Ca3Pd12Bi [P4/mmm] was studied in DFT-r2SCAN, where its E above hull equals 38 meV atom⁻¹, its E_coh equals 4.06 eV per atom, its density of states at the Fermi energy equals 0.58 per eV per atom, its bare Sommerfeld coefficient equals 21.9 mJ/(mol K²), its D_calc equals 9.74 g/cm³ and its SOC-corrected formation energy equals -0.437 eV per atom.
Within DFT-r2SCAN, SrRh2Ga2 [Fddd] is found to have an E above hull of 0.0 meV atom⁻¹, an E_coh of 4.44 eV per atom, a density of states at the Fermi energy of 0.017 per eV per atom, a bare Sommerfeld coefficient of 0.20 mJ/(mol K²) and a D_calc of 7.06 g/cm³.
Within r2SCAN+rVV10, Ta2RhSe6 [C2/m] is found to have an E above hull of 80 meV atom⁻¹, an E_coh of 5.06 eV per atom, a density of states at the Fermi energy of 0.27 per eV per atom, a bare Sommerfeld coefficient of 5.67 mJ/(mol K²), a D_calc of 7.90 g/cm³ and a SOC-corrected formation energy of -0.756 eV per atom.
Ta3Ge2 [P4/mbm] was studied in DFT-r2SCAN, where its E above hull equals 77 meV atom⁻¹, its E_coh equals 6.65 eV per atom, its density of states at the Fermi energy equals 0.53 per eV per atom, its bare Sommerfeld coefficient equals 6.25 mJ/(mol K²), its D_calc equals 13.87 g/cm³ and its SOC-corrected formation energy equals -0.332 eV per atom.
Fe8Al [I4/mmm] was studied in DFT-r2SCAN, where its E above hull equals 28 meV atom⁻¹, its E_coh equals 4.61 eV per atom, its density of states at the Fermi energy equals 0.62 per eV per atom, its bare Sommerfeld coefficient equals 13.05 mJ/(mol K²) and its D_calc equals 7.32 g/cm³.
MgCu8 [I4/mmm] was studied in DFT-r2SCAN, where its E above hull equals 34 meV atom⁻¹, its E_coh equals 3.66 eV per atom, its density of states at the Fermi energy equals 0.28 per eV per atom, its bare Sommerfeld coefficient equals 5.94 mJ/(mol K²) and its D_calc equals 8.14 g/cm³.
Within DFT-r2SCAN, La4AuGaN [Cmcm] is found to have an E above hull of 67 meV atom⁻¹, an E_coh of 4.70 eV per atom, a density of states at the Fermi energy of 0.91 per eV per atom, a bare Sommerfeld coefficient of 15.05 mJ/(mol K²), a D_calc of 7.12 g/cm³ and a SOC-corrected formation energy of -0.882 eV per atom.
Within DFT-r2SCAN, CoPt6Cu [P4/mmm] is found to have an E above hull of 0.0 meV atom⁻¹, an E_coh of 5.48 eV per atom, a density of states at the Fermi energy of 0.76 per eV per atom, a bare Sommerfeld coefficient of 14.32 mJ/(mol K²), a D_calc of 18.57 g/cm³ and a SOC-corrected formation energy of -0.125 eV per atom.
TiIr3Ga2 [Cmmm] was studied in DFT-r2SCAN, where its E above hull equals 89 meV atom⁻¹, its E_coh equals 5.94 eV per atom, its density of states at the Fermi energy equals 0.35 per eV per atom, its bare Sommerfeld coefficient equals 4.98 mJ/(mol K²), its D_calc equals 14.83 g/cm³ and its SOC-corrected formation energy equals -0.626 eV per atom.
Within r2SCAN+U, EuMn2O5 [Pbam] is found to have an E above hull of 0.0 meV atom⁻¹, a density of states at the Fermi energy of 0.24 per eV per atom, a bare Sommerfeld coefficient of 4.56 mJ/(mol K²) and a D_calc of 6.25 g/cm³. Measurements on EuMn2O5 (Pbam) find a density of 6.32 g/cm³ (X-ray).
SrLa4Au5 [P4/mmm] was studied in DFT-r2SCAN, where its E above hull equals 55 meV atom⁻¹, its E_coh equals 4.29 eV per atom, its density of states at the Fermi energy equals 0.72 per eV per atom, its bare Sommerfeld coefficient equals 17.0 mJ/(mol K²), its D_calc equals 9.97 g/cm³ and its SOC-corrected formation energy equals -0.845 eV per atom.
CrFeGaC [P-3m1] was studied in DFT-r2SCAN, where its E above hull equals 117 meV atom⁻¹, its E_coh equals 4.63 eV per atom, its density of states at the Fermi energy equals 0.14 per eV per atom, its bare Sommerfeld coefficient equals 1.36 mJ/(mol K²) and its D_calc equals 6.93 g/cm³.
Within DFT-r2SCAN, Ru-1212 (Ru-1212) (Sr2GdCu2RuO8) [P4/mmm] is found to have an E above hull of 22 meV atom⁻¹, an E_coh of 5.29 eV per atom, a density of states at the Fermi energy of 0.02 per eV per atom, a bare Sommerfeld coefficient of 0.7 mJ/(mol K²) and a D_calc of 6.71 g/cm³.
Within DFT-r2SCAN, HfZr2Bi [I-4] is found to have an E above hull of 41 meV atom⁻¹, an E_coh of 5.28 eV per atom, a density of states at the Fermi energy of 0.55 per eV per atom, a bare Sommerfeld coefficient of 5.24 mJ/(mol K²), a D_calc of 9.94 g/cm³ and a SOC-corrected formation energy of -0.249 eV per atom.
Sr2Cu2Au [C2/m] was studied in DFT-r2SCAN, where its E above hull equals 65 meV atom⁻¹, its E_coh equals 3.27 eV per atom, its density of states at the Fermi energy equals 0.43 per eV per atom, its bare Sommerfeld coefficient equals 5.05 mJ/(mol K²), its D_calc equals 6.47 g/cm³ and its SOC-corrected formation energy equals -0.313 eV per atom.
V3Rh2Pd3 [Immm] was studied in DFT-r2SCAN, where its E above hull equals 81 meV atom⁻¹, its E_coh equals 4.94 eV per atom, its density of states at the Fermi energy equals 0.77 per eV per atom, its bare Sommerfeld coefficient equals 14.48 mJ/(mol K²) and its D_calc equals 9.92 g/cm³.